When C6H12N2PdS4 (P-1) (-3% biaxial strain in the (100) plane, other dimensions held) is calculated with r²SCAN+D3(BJ), the reciprocal of the direction-averaged inverse hole effective mass is 2.304 m_0, the energy relative to the unstrained structure is 2.859 meV atom⁻¹ and the direction-averaged in-plane stress σip (positive for tension) is -1.593 GPa.
When MgPb2SnSe2S2 (Cm) (1 + 1 superlattice) is calculated with DFT-PBEsol (remark: doubtful: the gap is so narrow that the bands may be inverted), the reciprocal of the direction-averaged inverse hole effective mass is 0.172 m_0.